Calculated properties

Pb2TeI2 (space group R-3m); RPA@r²SCAN; formation energy -0.70 eV per atom
trigonal ordered Rb0.5Na0.5ZnAs (space group P-3m1); RPA@r²SCAN; formation energy -0.56 eV per atom
orthorhombic ordered Hf0.25Zr0.75Ru (space group Pmmm); r²SCAN; formation energy -0.76 eV per atom
triclinic C10H18N4O6 (space group P-1); r²SCAN+rVV10; formation energy -0.49 eV per atom
LaZnAl2Sn (space group I4mm); GGA-PBEsol; formation energy -0.39 eV per atom
orthorhombic La4Sn (space group Imma); r²SCAN; formation energy -0.38 eV per atom
Fe26Pt3 (space group R-3m); r²SCAN; formation energy -0.10 eV per atom
monoclinic LaSc3Se4O4 (space group C2); HSE; formation energy -2.50 eV per atom